Na2LiZnBr5 [Cmc21]
functional: r2SCAN+rVV10
hole mass (along a): 0.73 m_e
hole mass (along b): 29 m_e

orthorhombic lanthanum nickel rhodium germanide La₃Ni₂Rh₂Ge₄ [#71]
functional: r2SCAN
field gradient Vzz (Ni): 0.88 ×10²¹ V/m²
field gradient's asymmetry (Ni): 0.22
quadrupole coupling size (Ni): 3.45 MHz
highest NQR line (Ni): 1.74 MHz
field gradient Vzz (Rh): 12.6 ×10²¹ V/m²
field gradient's asymmetry (Rh): 0.03

YNiGeSi [Cmcm]
functional: r2SCAN
shear modulus: 61.1 GPa
Young's modulus: 157 GPa
Poisson ratio: 0.28
density: 6.15 g/cm³
hydrostatic bulk modulus: 119 GPa
universal anisotropy index: 0.19

tetragonal lanthanum cobalt silicide LaCoSi₃ [#107]
functional: r2SCAN
mean on site force constant (La): 147 N/m
mean on site force constant (Co): 200 N/m
mean on site force constant (Si): 125 N/m

hexagonal Zr-Ti-Ga compound Zr₃Ti₂Ga₃ (101̄1) [#193], outermost layer a half layer of Zr, subsurface TiGa, ZrGa, TiGa and 2 Zr
functional: r2SCAN
moment within spheres of topmost atoms (Ti): 1.17 μB

tetragonal Rh-Pd compound Rh₃Pd₅ [#119]
functional: PBEsol
calculated band gap: 0.00 eV

double perovskite Sr₂LuIrO₆
functional: r2SCAN
formation energy: -2.62 eV/atom

orthorhombic calcium bismuth zirconium sulfide CaBi₂ZrS₆ [#43]
functional: r2SCAN
formation energy: -1.21 eV/atom

monoclinic scandium chromium carbide Sc₂CrC₂ [#12], Mn substituting for Cr, 1 of 6 replaced
functional: LDA
remark: doubtful: it includes the strain energy of another functional's geometry
substitution energy: -0.28 eV

monoclinic thallium tin sulfide Tl₂Sn₂S₅ [#15]
functional: G₀W₀@r2SCAN
calculated excess of the least direct gap over the band gap by G0W0, before the exciton: 0.05 eV

ScNbSnC [P63mc]
functional: r2SCAN
elastic constant (C11): 244 GPa
elastic constant (C12): 75.2 GPa
elastic constant (C13): 81.1 GPa
elastic constant (C33): 249 GPa
elastic constant (C44): 88.6 GPa

triclinic potassium lithium niobium oxide KLi₄NbO₅ [#2], Mg substituting for Li, crystallographic site 2i, (x, y, z) = (0.16, -0.0, 0.38)
functional: DD-RSH-CAM
transition level above valence band (+1/0): 5.94 eV
transition level below conduction band (+1/0): 1.66 eV

trigonal CaTiTeO₆ [#149]
functional: HSE06
net magnetic moment: 0.00 μB/atom

C2H2CdIN3S [Pbcn]
functional: r2SCAN+rVV10
formation energy: -0.15 eV/atom

trigonal RbInSbH [#156]
functional: r2SCAN
lowest optical phonon at the zone centre (negative if imaginary): 64.89 cm⁻¹

Cr2Pt9Sb [P4/mmm]
functional: r2SCAN
mean Bader charge (Cr): 1.19 e
mean Bader charge (Pt): -0.38 e
mean Bader charge (Sb): 1.04 e